Computed values

Calculations on Mg3ZnS4 (I-42m) with r2SCAN meta-GGA yield a density of 2.53 g/cm³, an energy above competing phases of 33 meV/atom and a cohesive energy of 3.77 eV/atom.
With r2SCAN meta-GGA, we obtain for CaSi10N14 (P3m1) a density of 3.43 g/cm³, an energy above competing phases of 238 meV/atom and a cohesive energy of 5.71 eV/atom.
With r2SCAN meta-GGA, we obtain for Fe3Rh (Fm-3m) a density of 8.92 g/cm³, an energy above competing phases of 23 meV/atom, a cohesive energy of 5.00 eV/atom and a states at Fermi level of 0.28 per eV per atom.
Calculations on C6H17PN2O5 (P-1) with HSE06+D3 yield a density of 1.562 g/cm³, a mean distance to the nearest neighbour of 1.121 Å, a lattice constant a of 6.758 Å, a lattice constant b of 8.819 Å, a lattice constant c of 9.109 Å and a mean distance from the P site to its 4 nearest neighbours of 1.538 Å.